Computed values

Q: What does WC give for B2 PtAl (space group Pm-3m, no. 221)?
A: The unit cell volume is 28.81 Å³ and the number of atoms in the cell is 2.

Task: estimate the r²SCAN-L result for LuB12 (space group Fm-3m, no. 225).
Answer: unit cell volume (Z = 4) 412.5 Å³ and volume per atom 7.932 Å³

Task: estimate the r2SCAN result for HfMn2Co9 (space group R-3m, no. 166).
Answer: unit cell volume (hexagonal axes) 448.2 Å³, number of atoms in the cell 36 and volume per atom 12.45 Å³

Q: What does HSE06 give for hexagonal C40 TiSi2?
A: The unit cell volume (9 atoms) is 124.9 Å³.

Task: estimate the EAM (force field) result for TaWMo (space group Amm2, no. 38).
Answer: unit cell volume (Z = 4) 197.0 Å³

Task: estimate the r²SCAN+D3(BJ) result for ordered TiS1.5Te0.5 (space group P3m1, no. 156).
Answer: unit cell volume 126.0 Å³, number of atoms in the cell 6 and volume per atom 21.00 Å³

Q: What does PBEsol give for ScTi3Ni8 (space group R3m)?
A: The unit cell volume (hexagonal axes) is 445.7 Å³ and the number of atoms in the cell is 36.

Task: estimate the r2SCAN result for Zr5CuAl2 (space group Pbam, no. 55).
Answer: unit cell volume (Z = 2) 317.9 Å³ and volume per atom 19.87 Å³

Task: estimate the HSE06 result for WAs (space group Pnma, no. 62).
Answer: unit cell volume (8 atoms) 128.4 Å³

Task: estimate the PBE result for Mg3Al2S6 (space group Pnnm, no. 58).
Answer: unit cell volume (Z = 2) 456.7 Å³

Task: estimate the r2SCAN result for Ti2MoZn (space group P4/mmm, no. 123).
Answer: unit cell volume (4 atoms) 62.68 Å³ and volume per atom 15.67 Å³

Q: What does r2SCAN give for Y6Al2O (space group Fm-3m, no. 225)?
A: The unit cell volume is 876.2 Å³, the number of formula units Z is 4 and the volume per atom is 24.34 Å³.

Task: estimate the r2SCAN result for SnF2 (space group Pna21).
Answer: unit cell volume (12 atoms) 215.8 Å³ and volume per atom 17.98 Å³

Q: What does r2SCAN give for BaSiF6 (space group R-3m, no. 166)?
A: The unit cell volume (hexagonal axes, Z = 3) is 313.3 Å³.

Q: What does MACE-MPA-0 (machine-learned potential) give for B2 TiCu (space group Pm-3m, no. 221)?
A: The unit cell volume is 29.19 Å³ and the number of formula units Z is 1.

Q: What does PBEsol give for Pb2CdSnSe4 (space group R3m, no. 160)?
A: The unit cell volume (hexagonal axes) is 631.0 Å³ and the number of atoms in the cell is 24.

Task: estimate the PBEsol result for InAl2AsSb2 (space group Cm, no. 8).
Answer: unit cell volume 344.8 Å³, number of atoms in the cell 12 and volume per atom 28.73 Å³

Q: What does r²SCAN+rVV10 give for B1 TlCl?
A: The unit cell volume is 257.6 Å³, the number of formula units Z is 4 and the volume per atom is 32.20 Å³.

Q: What does PBEsol give for TiTa2W3 (space group P4/mmm)?
A: The unit cell volume (Z = 1) is 97.23 Å³.

Task: estimate the r2SCAN result for Pb2Sb2O4ICl (space group Amm2, no. 38).
Answer: unit cell volume (20 atoms) 418.8 Å³

Task: estimate the r2SCAN result for Ti3Pt3CuSb2 (space group P3m1, no. 156).
Answer: unit cell volume 171.8 Å³ and number of formula units Z 1

Task: estimate the PET-OMat-S (machine-learned potential) result for Hf5ZrRuS (space group P1, no. 1).
Answer: unit cell volume (8 atoms) 164.3 Å³

Q: What does r²SCAN+rVV10 give for Si2Sb2Te (space group Cmc21, no. 36)?
A: The unit cell volume is 587.6 Å³ and the number of formula units Z is 4.

Task: estimate the HSE06 result for LiAgC2 (space group P-6m2, no. 187).
Answer: unit cell volume 67.70 Å³, number of formula units Z 1 and volume per atom 16.93 Å³